Q: What does r²SCAN+rVV10 give for Cs5As6I in P-6m2?
A: The shear elastic modulus is 10 GPa and the elastic modulus (E) is 25 GPa.

Task: estimate the DFT (r2SCAN) result for Ag2BeGeS4 in I-4 (at 300 K).
Answer: frequency at which the normalised accumulated lattice thermal conductivity reaches 50% 36 cm^-1 and frequency at which the normalised accumulated lattice thermal conductivity reaches 90% 132 cm^-1

Task: estimate the r²SCAN+U+rVV10 result for NaNiAl3Cl12 in P21/c.
Answer: Ni quadrupolar coupling constant C_Q (absolute value) 4.83 MHz and highest Ni NQR frequency 2.69 MHz

Task: estimate the r²SCAN+rVV10 result for KCuTe2 in P21/c.
Answer: weighted surface energy of the Wulff shape 0.296 J/m2, percentage of total facet area from the dominant form in the equilibrium morphology 26 %, flatness of the equilibrium crystal shape 1.24, elongation ratio of the Wulff shape 1.03, degree of sphericity of the equilibrium crystal habit 0.92 and energy of formation of a 5 nm nanocrystal -0.423 eV/atom

Q: What does r²SCAN50+SOC give for MgHg3S3Se in R3m (on the lattice of CdHg3S3Se)?
A: The theoretical band gap E_g is 2.5 eV.

Task: estimate the r²SCAN+U result for MnInO2(BO3) in P-1.
Answer: maximum magnetic moment on an individual atom 2.54 μB, saturation magnetization 0.00 T and lowest energy among non-FM spin configurations, referenced to FM -1 meV per magnetic atom

Q: What does r²SCANh give for Bi2CoMnO6 (bismuth cobalt manganese oxide) in R3?
A: The mass density is 8.77 g/cm^3.

Task: estimate the DFT (r2SCAN) result for Al(Mg) in Mg-La compound Mg3La4 in Cmmm (1 in 12).
Answer: unit-cell edge length a 6.168 Å, unit cell dimension b 10.63 Å, length of lattice vector c 6.744 Å, average distance from the dopant site to its 4 nearest neighbors 3.045 Å and ΔV/V (per-atom volumes) -1.401 %